First-principles data

| formula | symmetry | case | theory | remark | result |
|---|---|---|---|---|---|
| MnAsO4 | P21/c | - | r²SCAN+U | - | mean atoms-in-molecules (AIM) basin volume for Mn 8.4 Å3; mean atoms-in-molecules (AIM) basin volume for As 7.5 Å3; mean atoms-in-molecules (AIM) basin volume for O 14.1 Å3 |
| Sc₂Ba₂Sb₂P | #139 | - | DFT-r2SCAN | - | calculated electronic band gap 0.00 eV |
| Ga₃PtHf₄ | #25 | - | DFT-r2SCAN | - | average Hf Bader charge 1.51 e; average Pt Bader charge -2.19 e; average Ga Bader charge -1.28 e |
| L12 Pd₃Mn | - | - | PBEsol+DMFT at 600 K with a fixed double counting | - | spectral weight on magnetic ions normalised to the total at the poorer edge of the DMFT energy gap, assigned 0 if there is no gap or a broad band sets it 0.00 %; DMFT lasting moment m averaged over the Mn sites 4.13 μ_B |
| CoTiTeO6 | P-31c | - | r²SCAN+U | - | second-order elastic constant C11 300 GPa; second-order elastic constant C12 154 GPa; second-order elastic constant C13 75.7 GPa; second-order elastic constant C33 174 GPa; second-order elastic constant C44 51.1 GPa; second-order elastic constant C15 -7.9 GPa |
| AuRb₅I₄ | #139 | - | r²SCAN+rVV10 | - | heat of formation -1.39 eV per atom |
| ordered Ba₁.₅Sr₀.₅SnO₃ | #164 | - | DFT-r2SCAN | - | mh (∥ ab) 0.82 mₑ; mh* (∥ c) 2.3 mₑ |
| ordered In₀.₂Al₀.₈Sb | #44 | Sb-on-Al antisite defect, 4d (0, 0.2, 0.0), growth limit minimizing the defect's ΔHf | r²SCAN+rVV10 with HSE06 band edges | further charges may be stable | formation energy at the VBM for charge state +2 0.46 eV; formation energy at the VBM for charge state +1 0.78 eV; formation energy at the VBM for charge state 0 1.50 eV |
| C₆H₃ClN₂O₅ | #4 | - | r²SCAN+rVV10 shifted to the HSE06 gap | - | long-wavelength index of refraction 1.90; optical permittivity ε_opt 3.61; n(589 nm) 2.04; zero-frequency electronic birefringence Δn(0) 0.421; Δn(589 nm) 0.607; direct absorption onset at α = 1 μm⁻¹ 2.69 eV |
| SrW2Si2C | P4/mmm | - | DFT-r2SCAN | - | real permittivity ε′ at 633 nm 6.2; imaginary part of the dielectric function at 633 nm 21 |
| Hg2BeTe3 | Cmc21 | F on Te's site, site 8b at 0.15 0.19 0.39 | r²SCAN+rVV10 with HSE06 band edges | - | (+/−) level relative to the valence band maximum 0.52 eV; (+/−) level's depth below the conduction band minimum 0.70 eV |
| La₄S₂TeSeH₄ | #12 | +2.4% equibiaxial strain in (001) | r²SCAN+D3(BJ)-ATM | - | lowest Γ-point phonon frequency excluding acoustic modes (imaginary reported as negative) 79.76 cm^-1; mean high-frequency relative permittivity 7.246; zero-frequency electronic refractive index (directional average) 2.692 |
| Zn₂Pd | #164 | - | DFT (LDA) | - | calculated electronic band gap 0.00 eV |
| Na₅CmO₄ | #71 | - | r²SCAN shifted to the HSE06 gap | - | calculated E_onset − Eg 0.22 eV; direct absorption onset at α = 10 μm⁻¹ 4.43 eV; direct contribution to the absorption coefficient at 589 nm 0.00 per μm; theoretical maximum power conversion efficiency of a 0.5 μm thick solar cell from direct absorption 6.4 % |
| C₇H₅AgN₂ | #14 | - | r²SCAN+rVV10 | - | B0 22 GPa |
| Ba2YScS5 | Cmc21 | at 600 K | r²SCAN+rVV10 | - | median mean free path of heat-carrying phonons 14 nm; median group velocity of heat-carrying phonons 2.3 km/s; median phonon scattering time for heat-carrying modes 5.9 ps |
| Li2CuHgF8 | C2/m | - | r²SCAN shifted to the HSE06 gap | - | calculated E_onset − Eg 0.00 eV; direct absorption onset at α = 10 μm⁻¹ 2.19 eV; direct contribution to the absorption coefficient at 589 nm 0.00 per μm; theoretical maximum power conversion efficiency of a 0.5 μm thick solar cell from direct absorption 19.2 % |
| BiMnO₄ | #65 | (010) slab, 10.1 Å slab | r²SCAN+rVV10 | - | net magnetic moment μ 0.44 μB/atom |
| Zr2NiAl5 | Pbam | - | DFT-r2SCAN | - | heat of formation -0.56 eV per atom |
| AcGaCs₂I₆ | #12 | - | r²SCAN+rVV10 | - | 5p orbital population per Cs atom (occupied states) 6.0; VBM-referenced center of mass of the occupied Cs 5p partial DOS -8.11 eV; 4s orbital population per Ga atom (occupied states) 1.9; VBM-referenced center of mass of the occupied Ga 4s partial DOS -3.28 eV; 4p orbital population per Ga atom (occupied states) 1.1; 6d orbital population per Ac atom (occupied states) 1.8 |
| Nb2Ru3Ge2 | R3m | - | DFT-r2SCAN | may be too low, without LO-TO splitting | phonon cutoff frequency 310 cm^-1 |
| AlCo₂W₃ | #13 | - | DFT-r2SCAN | - | crystallographic density Dx 14.16 g/cm³; formation energy ΔEcp relative to the most competing phases 70 meV atom⁻¹; crystal binding energy relative to isolated atoms 6.27 eV per atom; total DOS at the Fermi energy 0.50 per eV per atom |
| AuFeHf₂ | #123 | - | DFT-r2SCAN | - | N(EF) including spin-orbit coupling 0.59 per eV per atom |
| Sn₄Ga₃AuSr₂ | #115 | - | DFT-r2SCAN | - | Sr 4d projected DOS at the Fermi level (states/eV per Sr atom) 0.17; Au 5d projected DOS at the Fermi level (states/eV per Au atom) 0.063; Ga 4s projected DOS at the Fermi level (states/eV per Ga atom) 0.058; Ga 4p projected DOS at the Fermi level (states/eV per Ga atom) 0.15; Sn 5s projected DOS at the Fermi level (states/eV per Sn atom) 0.046; Sn 5p projected DOS at the Fermi level (states/eV per Sn atom) 0.29 |